According to GGA-PBEsol, MnRhSb (space group F-43m) has a unit cell volume (12 atoms) of 216.5 Å³.
According to r²SCAN, HgN2Zr3 (space group P6_3/mmc) has a unit cell volume of 186.7 Å³ and a number of formula units Z of 2.
According to GFN1-xTB (tight binding), hexagonal-diamond Ge (space group P63/mmc) has a unit cell volume of 97.33 Å³ and a number of atoms in the cell of 4.
At the r²SCAN level, SrAg2GeS4 (space group I-42m) shows a unit cell volume of 360.3 Å³ and a number of atoms in the cell of 16.
According to GGA-PBEsol, AsO6PbPt (space group P312) has a unit cell volume of 114.2 Å³, a number of formula units Z of 1 and a volume per atom of 12.68 Å³.
At the r2SCAN+rVV10 level, Ir4KNaSi4Zn2 (space group Pmma) shows a unit cell volume of 434.2 Å³, a number of formula units Z of 2 and a volume per atom of 18.09 Å³.
According to r²SCAN, B4IrV3 (space group I-4m2) has a unit cell volume of 146.6 Å³ and a number of atoms in the cell of 16.
At the GGA-PBEsol level, FeHS2 (space group Cmcm) (remark: doubtful) shows a unit cell volume of 212.3 Å³ and a number of atoms in the cell of 16.
According to HSE, Sr2RuBiO6 (space group Fm-3m) has a unit cell volume (Z = 4) of 584.3 Å³.
According to rVV10, NbSe8W3 (space group Pmm2) has a unit cell volume of 260.4 Å³ and a number of atoms in the cell of 12.
At the r²SCAN level, AlGaTi2 (space group P4/mmm) shows a unit cell volume (4 atoms) of 63.04 Å³.
According to MACE-MPA-0+D3(BJ) (machine-learned potential), AlGaO6Sc2 (space group R3) has a unit cell volume (hexagonal axes) of 308.5 Å³ and a number of atoms in the cell of 30.
At the vdW-DF3-opt1 level, MgHg3Se2Te2 (space group Cmm2) shows a unit cell volume of 504.3 Å³ and a number of atoms in the cell of 16.
At the r2SCAN+rVV10 level, HfRb2Se6U2 (space group C2/m) shows a unit cell volume of 709.5 Å³ and a number of atoms in the cell of 22.
According to PBE+U, CaCoO6Si2 (space group C2/c) has a unit cell volume (Z = 4) of 453.4 Å³.
According to r²SCAN, AuMnPd6 (space group P4/mmm) has a unit cell volume (Z = 1) of 121.7 Å³ and a volume per atom of 15.21 Å³.
At the rMS-RPBEl level, CuMg2Pd (space group P4/mmm) shows a unit cell volume (Z = 1) of 63.44 Å³.
At the r²SCAN level, BrCoO4Re (space group P6_3mc) shows a unit cell volume of 296.8 Å³ and a number of formula units Z of 2.
According to PET-OMat-S (machine-learned potential), MgSc2Cd (space group P4/mmm) has a unit cell volume of 90.27 Å³, a number of formula units Z of 1 and a volume per atom of 22.57 Å³.
According to GFN1-xTB (tight binding), Ga4InAs5 (space group R3m) has a unit cell volume (hexagonal axes, 30 atoms) of 727.4 Å³ and a volume per atom of 24.25 Å³.
At the r²SCAN level, LiO4Tc (space group Fd-3m) shows a unit cell volume (48 atoms) of 643.2 Å³.
At the GGA-PBEsol level, CSi7 (space group R3) shows a unit cell volume (hexagonal axes, Z = 3) of 373.4 Å³.
According to r²SCAN, AgO2Y (space group R-3m) has a unit cell volume (hexagonal axes, Z = 3) of 197.9 Å³.
At the HSE level, AgAuSc (space group I4mm) shows a unit cell volume of 111.3 Å³, a number of formula units Z of 2 and a volume per atom of 18.54 Å³.